{"compound": "Rh2S2BrCl", "space_group": "Cm", "method": "r2SCAN+rVV10", "in-plane me* [mₑ]": 0.41, "density of states effective mass for electrons [mₑ]": 0.71, "CB effective density of states at room temperature [cm⁻³]": 1.5e+19, "splitting between the lowest and second-lowest conduction bands [eV]": 0.68, "effective mass of a hole (m*h) [mₑ]": 1.7, "intralayer hole effective mass [mₑ]": 1.8}
{"compound": "Sr2MgAg4Ge3", "space_group": "#115", "method": "DFT (r2SCAN)", "remark": "metallic, and in good metals electrons carry most of the heat", "ratio of bulk to shear moduli (K/G)": 2.46, "longitudinal acoustic velocity [km/s]": 3.87, "transverse sound velocity [km/s]": 1.99, "Debye velocity [km/s]": 2.23, "T_Debye [K]": 236, "minimum lattice thermal conductivity [W/(m·K)]": 0.55}